Computed values

Crystal & Space group & Functional & Result \\
\hline
TaRh$_2$Al & I4/mmm & mBEEF & cell volume V (Z = 2) 115.3 Å³ \\
Heusler ZrPd$_2$In & - & MS2 & cell volume V (Z = 4) 281.2 Å³ \\
YZr$_2$Ga & Cmcm & DFT (r2SCAN) & cell volume V 378.9 Å³; number of formula units Z 4 \\
TiRuRhAl & Imm2 & DFT (r2SCAN) & cell volume V 110.6 Å³; number of formula units Z 2 \\
NbPt$_3$ & P2$_1$/m & r2SCAN+rVV10 & cell volume V (Z = 4) 247.8 Å³; volume per atom 15.49 Å³ \\
kesterite Ag$_2$ZnSnTe$_4$ & - & DFT (r2SCAN) & cell volume V 515.0 Å³; number of atoms in the cell 16; volume per atom 32.19 Å³ \\
Pt$_8$Li & I4/mmm & r2SCAN+rVV10 & cell volume V 263.7 Å³; number of formula units Z 2 \\
Ca4Mn3SbO12 & P-1 & r2SCAN+U & cell volume V (20 atoms) 219.6 Å³ \\
TaVMo & P4/nmm & DFT (PBEsol) & cell volume V 91.71 Å³; number of formula units Z 2 \\
Ba$_3$SbBO$_3$ & P6$_3$/mmc & DFT (r2SCAN) & cell volume V (Z = 2) 397.3 Å³; volume per atom 24.83 Å³ \\
Zn3SiGe2P6 & C2 & r2SCANh & cell volume V 466.6 Å³; number of atoms in the cell 24 \\
HfSn$_3$S$_4$Se$_4$ & Cm & HSE06+D3 & cell volume V 603.1 Å³; number of formula units Z 2 \\